DFT results

Formula & Space group & Case & Functional & Result & experimental value \\
\hline
hexagonal BaCuAs & P6$_3$/mmc & electron transport & HSE06+SOC & 600 K Seebeck coefficient when doped to 1e+18 carriers per cubic centimeter 11 μV K⁻¹; 600 K Seebeck coefficient when doped to 1e+19 carriers per cubic centimeter -112 μV K⁻¹; 600 K Seebeck coefficient when doped to 1e+20 carriers per cubic centimeter -176 μV K⁻¹; 600 K Seebeck coefficient when doped to 1e+21 carriers per cubic centimeter -67 μV K⁻¹ & - \\
AuTi4S8 & F-43m & - & r2SCAN meta-GGA & λ$_{dip}$ (reflectance) 400 nm; dip reflectance 26 % & - \\
tetragonal VNi$_5$In & P4/mmm & - & r2SCAN meta-GGA & real part of the dielectric function at 633 nm -9.3; optical dielectric constant (imaginary part, 633 nm) 45 & - \\
NbMnRuGa & F-43m & - & r2SCAN meta-GGA & E$_{form}$ -0.34 eV per atom & - \\
Fm-3m CoSi2(110) on P-1 HfZrO4(001) [baddeleyite (001)] & - & - & r2SCAN+rVV10 & closest atomic contact across the interface 1.67 Å; interface dipole (ID) 0.244 eV & - \\
rock-salt thulium monosulphide & - & - & r2SCAN+rVV10 & width of the transparency window above the lowest plasmon 0.00 eV; bandwidth of hyperbolic dispersion 0.00 eV; chroma 24; L* 92; a* (redness/greenness) -4; CIE b* 24 & - \\
CaBi2InO6 & R3 & - & r2SCAN meta-GGA & electron occupation of the 5p subshell per indium atom 0.7; mean energy of the filled indium 5p states measured from the valence band edge -3.98 eV; electron occupation of the 2p subshell per oxygen atom 5.0; mean energy of the filled oxygen 2p states measured from the valence band edge -3.00 eV & - \\
orthorhombic EuGe & Cmcm & - & r2SCAN meta-GGA & ε$_2$^inter(3 eV) 12; ε$_2$^inter(5 eV) 7.9 & - \\
orthorhombic RbGdMgTe$_3$ & Cmcm & - & r2SCAN+rVV10 & max. atomic-sphere spin moment m$_s$ 7.03 μB; energy by which the best altermagnetic configuration is favored over the best non-altermagnetic one -1.0 meV per magnetic atom & - \\
tetragonal Y$_2$IrO$_6$ & P4$_2$/mnm & - & HSE06 hybrid DFT & ε$_{inf}$ 5.58; refractive index 2.36; n$_{max}$ − n$_{min}$ 0.029; sub-bandgap reflectance 0.164; electronic polarizability α$_e$ 17.5 Å³ per formula unit & - \\
tetragonal PtSnO$_4$(110) slab & I4$_1$md & top layer 2 O, then PtSn & r2SCAN meta-GGA & surface energy γ 1.76 J/m² & - \\
monoclinic Sc$_2$VC$_2$ & C2/c & - & r2SCAN meta-GGA & V$_{zz}$ at the V nucleus -4.93 ×10²¹ V/m²; quadrupole asymmetry parameter for vanadium 0.79; magnitude of the V quadrupole coupling constant 6.20 MHz; highest pure quadrupole resonance frequency of vanadium 1.24 MHz; V$_{zz}$ at the C nucleus 0.92 ×10²¹ V/m²; quadrupole asymmetry parameter for carbon 0.64 & - \\
Mo3WO12 & Cm & - & PBE0 & highest zone-center phonon frequency of the computed cell 1062 cm⁻¹ & - \\
orthorhombic La$_2$Zn$_3$Si & Fmmm & - & r2SCAN meta-GGA & C11 76.9 GPa; C12 50.7 GPa; C13 49.1 GPa; C22 143 GPa; C23 33.9 GPa; C33 145 GPa & - \\
monoclinic Hf$_4$PtSi$_5$ & C2/m & - & r2SCAN meta-GGA & theoretical density 10.53 g/cm³; decomposition energy (negative if stable) 110 meV atom⁻¹; cohesive energy 6.20 eV per atom; density of states at the Fermi level 0.37 per eV per atom & - \\
tetragonal NiPt$_9$Al$_2$ & P4/mmm & - & r2SCAN meta-GGA & atomic volume 14.6 Å^3/atom & - \\
monoclinic Ni$_7$Sb$_3$ & C2/m & - & r2SCAN meta-GGA & average Bader volume of Ni 11.7 Å^3; average Bader volume of Sb 17.4 Å^3 & - \\
tetragonal CaFAt & P4/nmm & free-standing 2D crystal, number of layers: 1 & HSEsol & surface ionisation energy 6.34 eV & - \\
orthorhombic BeSnN$_2$ & Pna2$_1$ & - & r2SCAN+rVV10 & computed energy gap 1.79 eV & - \\
monoclinic SrP$_3$ & C2/m & - & r2SCAN meta-GGA & theoretical density 3.36 g/cm³; decomposition energy (negative if stable) -30 meV atom⁻¹; cohesive energy 3.77 eV per atom & - \\
rhombohedral carborundum & R-3 & - & HSE06 hybrid DFT & computed smallest direct gap 4.04 eV & SiC (cubic, F-43m): smallest direct gap 6.0 eV (300 K) \\
tetragonal Ba$_4$Zr$_3$S$_{10}$ & I4/mmm & uniaxially strained by +3% along [110] & HSE06 hybrid DFT & computed lowest direct bandgap 1.500 eV; strain energy 6.186 meV atom⁻¹; axial stress under uniaxial loading (tensile positive) 2.507 GPa & - \\
trigonal Hf$_2$NbC$_3$ & P-3m1 & - & r2SCAN meta-GGA & ω$_p$ 4.75 eV; Fermi-surface rms average of v$_F$ 6.49 ×10⁵ m/s; resistivity–mean free path product (ρλ) 14.6 ×10⁻¹⁶ Ω m²; lowest plasma frequency ω$_p$ 4.61 eV; maximum plasma frequency 4.82 eV; ρ$_{0λ}$ along the best axis 14.2 ×10⁻¹⁶ Ω m² & - \\
orthorhombic Ta$_5$Ru & Cmmm & applied [010]–[100] shear of +3% & r2SCAN meta-GGA & mean NN distance 2.743 Å; shortest Ta–neighbor distance in the first coordination shell 2.731 Å; d$_{max}$ from Ta to its first coordination shell 3.332 Å & - \\